Computed values

PET-OMat-S (machine-learned potential) run on hexagonal Mg3Y3PtSi2 (space group P-62m) finished: lowest zone-centre optic mode frequency (negative when imaginary) = 101.5 cm^-1
MACE-MPA-0 (machine-learned potential) run on trigonal Ni2AuCuIn2 (space group P3m1) finished: lowest zone-centre optic mode frequency (negative when imaginary) = 56.29 cm^-1
HSE06 hybrid DFT run on orthorhombic NbMo2Al9 (space group Fmmm) finished: lowest zone-centre optic mode frequency (negative when imaginary) = -132.2 cm^-1
GGA-PBEsol run on tetragonal CaMgAg (space group I4mm) finished: lowest zone-centre optic mode frequency (negative when imaginary) = 121.4 cm^-1, ab-plane electron-phonon resistivity at 300 K = 13.31 μΩ-cm, ρc (phonon-limited, 300 K) = 15.75 μΩ-cm, electron-phonon coupling strength λ = 0.306, electronic mean free path ℓ at 300 K = 10.62 nm